Calculated properties

1. AgTa2F12 in P-1: r2SCAN+rVV10 stiffness coefficient c44 11.7 GPa, stiffness coefficient c55 17.8 GPa, stiffness coefficient c66 4.8 GPa, stiffness coefficient c14 -2.7 GPa, stiffness coefficient c15 -3.3 GPa, stiffness coefficient c16 0.4 GPa
2. Ca2YIn3 in P4/mmm: r²SCAN stiffness coefficient c11 56.6 GPa, stiffness coefficient c12 42.0 GPa, stiffness coefficient c13 35.7 GPa, stiffness coefficient c33 59.5 GPa, stiffness coefficient c44 42.7 GPa, stiffness coefficient c66 45.4 GPa
3. SnI₂O₆F₂ in P2₁: r2SCAN+rVV10 and r2SCAN stiffness coefficient c44 15.5 GPa, stiffness coefficient c55 44.7 GPa, stiffness coefficient c66 13.0 GPa, stiffness coefficient c15 -0.1 GPa, stiffness coefficient c25 -3.9 GPa, stiffness coefficient c35 20.8 GPa
4. La3Au4Zn2 in Amm2: r²SCAN stiffness coefficient c44 25.0 GPa, stiffness coefficient c55 31.3 GPa, stiffness coefficient c66 32.0 GPa
5. AgGa₆Sn in P1̄: r²SCAN stiffness coefficient c45 -6.4 GPa, stiffness coefficient c46 9.6 GPa, stiffness coefficient c56 1.8 GPa
6. RhPtAl in Pnma: r²SCAN stiffness coefficient c44 95.1 GPa, stiffness coefficient c55 76.0 GPa, stiffness coefficient c66 102 GPa
7. Nb4Co5As5 in I-4: r²SCAN stiffness coefficient c16 -1.9 GPa
8. ZrRhGa in P-62m: r²SCAN stiffness coefficient c11 246 GPa, stiffness coefficient c12 121 GPa, stiffness coefficient c13 148 GPa, stiffness coefficient c33 157 GPa, stiffness coefficient c44 72.3 GPa
9. MgCdS₂ in C2/m: r²SCAN stiffness coefficient c11 93.9 GPa, stiffness coefficient c12 48.8 GPa, stiffness coefficient c13 35.9 GPa, stiffness coefficient c22 95.3 GPa, stiffness coefficient c23 62.7 GPa, stiffness coefficient c33 94.4 GPa
10. Ca₂NiSi₂ in C2/m: r²SCAN stiffness coefficient c11 84.0 GPa, stiffness coefficient c12 42.0 GPa, stiffness coefficient c13 28.3 GPa, stiffness coefficient c22 129 GPa, stiffness coefficient c23 58.1 GPa, stiffness coefficient c33 110 GPa
11. Ba₁₀Bi₄O₃ in I4/mmm: r2SCAN+rVV10 stiffness coefficient c11 72.7 GPa, stiffness coefficient c12 24.6 GPa, stiffness coefficient c13 25.6 GPa, stiffness coefficient c33 58.2 GPa, stiffness coefficient c44 19.2 GPa, stiffness coefficient c66 23.3 GPa
12. Mn₅Co in Cmmm: r²SCAN stiffness coefficient c11 213 GPa, stiffness coefficient c12 76.1 GPa, stiffness coefficient c13 -2.7 GPa, stiffness coefficient c22 121 GPa, stiffness coefficient c23 78.3 GPa, stiffness coefficient c33 210 GPa
13. LiGaS2 in Pna21: r²SCAN stiffness coefficient c44 24.9 GPa, stiffness coefficient c55 19.3 GPa, stiffness coefficient c66 27.1 GPa
14. K2ZnO2 in Ibam: r²SCAN stiffness coefficient c11 70.4 GPa, stiffness coefficient c12 44.8 GPa, stiffness coefficient c13 33.9 GPa, stiffness coefficient c22 87.9 GPa, stiffness coefficient c23 28.6 GPa, stiffness coefficient c33 92.8 GPa
15. La6SbS5 in C2/m: r2SCAN+rVV10 stiffness coefficient c46 28.5 GPa
16. CoMn5O12 in C2/m: r2SCAN+U+rVV10 stiffness coefficient c11 372 GPa, stiffness coefficient c12 74.1 GPa, stiffness coefficient c13 20.6 GPa, stiffness coefficient c22 372 GPa, stiffness coefficient c23 20.7 GPa, stiffness coefficient c33 47.2 GPa